Simulation summary

* monoclinic C2H2N4O3 (P2_1/c, no. 14): r²SCAN+rVV10 elastic constant (C46) -5.7 GPa